When Ta3Cr2 (space group I4/mmm) is calculated with HSEsol, the unit cell volume is 149.5 Å³ and the number of formula units Z is 2.

When MgMn4Se2Te3 (space group I-4m2, No. 119) is calculated with HSE06, the unit cell volume is 603.6 Å³ and the number of formula units Z is 2.

We ran HISS on MgBiO3 (space group R-3) and found that its unit cell volume (hexagonal axes) is 392.4 Å³, its number of formula units Z is 6 and its volume per atom is 13.08 Å³.

When the lead tin mercury telluride Pb2SnHg2Te5 (space group R3m, No. 160) is calculated with MACE-MPA-0 (machine-learned potential), the volume of the unit cell (hexagonal axes) is 970.0 Å³ and the number of atoms in the cell is 30.

We ran r2SCAN+U on MnMoO4F2 (space group P1) and found that its unit cell volume is 94.56 Å³, its number of formula units Z is 1 and its volume per atom is 11.82 Å³.

When chalcopyrite-type ZnSiP2 is calculated with vdW-DF2, the cell volume (16 atoms) is 328.5 Å³.

We ran r²SCAN on K4SeS (space group I41/amd, No. 141) and found that its unit cell volume is 858.5 Å³ and its number of formula units Z is 4.

When ScAgPtZn (space group F-43m) is calculated with LAK, the unit cell volume (16 atoms) is 280.0 Å³.